| Formula | Space group | Method | Result |
|---|---|---|---|
| RhCu2 | P-3m1 | HISS | unit-cell volume (3 atoms) 37.72 Å³ |
| Ba2HoPaO6 | Fm-3m | r²SCAN | unit cell volume (Z = 4) 676.0 Å³; volume per atom 16.90 Å³ |
| Tl2CaTe2 | R-3m | r2SCAN+rVV10 | unit-cell volume (hexagonal axes) 511.5 Å³; number of atoms in the cell 15; volume per atom 34.10 Å³ |
| Li8CrS6 | P63cm | r²SCAN | unit-cell volume (Z = 2) 534.6 Å³ |
| SrZn2P2 | Pnma | r²SCAN | unit-cell volume (20 atoms) 399.8 Å³ |
| AlSbO4 (aluminum antimonate) | P21 | PBEsol | volume of the conventional unit cell 232.2 Å³; number of atoms in the cell 12 |
| Hg5S2Se2Te | Imm2 | LDA | volume of the unit cell (20 atoms) 564.4 Å³ |
| Ca2AuSb | Fm-3m | r²SCAN | unit cell volume 420.1 Å³; number of formula units Z 4 |
| Ag3Cu4 | Cm | PBEsol | unit cell volume 191.5 Å³; number of atoms in the cell 14 |
| YSc2InN4 | P2/m | PBEsol | conventional cell volume 98.58 Å³; number of atoms in the cell 8 |
| Ta2O5 | Cmmm | vdW-DF2 | cell volume (Z = 2) 204.4 Å³ |
| MgPbSSe | P2/m | r²SCAN | unit cell volume 187.8 Å³; number of atoms in the cell 8 |
| RhAl (rhodium aluminide) | P63/mmc | LDA | volume of the conventional unit cell (4 atoms) 54.26 Å³ |
| Ti2GeO6 | C222 | revTPSS | unit cell volume 343.2 Å³; number of formula units Z 2 |
| KNiO6I | P312 | LC-ωPBE | cell volume V 127.4 Å³; number of formula units Z 1; volume per atom 14.15 Å³ |
| Ca2PI | R-3m | r²SCAN | volume of the unit cell (hexagonal axes) 357.1 Å³; number of formula units Z 3 |
| cubic Laves phase ScCo2 | - | r²SCAN | volume of the conventional unit cell 328.1 Å³; number of atoms in the cell 24 |
| Cu3In2AlO6 | C2/m | PBEsol | conventional cell volume (Z = 2) 296.8 Å³; volume per atom 12.37 Å³ |
| fluorite titanium dioxide | - | LDA | cell volume 106.6 Å³; number of atoms in the cell 12 |
| Pb2GaCl7 | P21/m | r2SCAN+rVV10 | volume of the conventional unit cell 570.2 Å³; number of formula units Z 2; volume per atom 28.51 Å³ |
| Sc2InGaO6 | R3 | PBE | unit cell volume (hexagonal axes, 30 atoms) 351.6 Å³ |
| InGa3Sb2 | P-3m1 | PBEsol | volume of the unit cell 135.7 Å³; number of formula units Z 1 |
| Nd2Al2SiGe3 | P3m1 | PBEsol | unit cell volume 167.7 Å³; number of formula units Z 1; volume per atom 20.96 Å³ |
| In4TeSe2S | P2/m | PET-MAD-S 1.6+D3(BJ) (machine-learned potential) | cell volume V 481.5 Å³; number of formula units Z 2 |